Calculated properties

r2SCAN+rVV10 run on barium zinc zirconium sulfide Ba₆Zn₆ZrS₁₄ (I4/mcm, no. 140) finished: mean phonon frequency ⟨ω⟩ for Ba atoms = 80 1/cm, mean phonon frequency ⟨ω⟩ for Zn atoms = 155 1/cm, mean phonon frequency ⟨ω⟩ for Zr atoms = 164 1/cm, mean phonon frequency ⟨ω⟩ for S atoms = 224 1/cm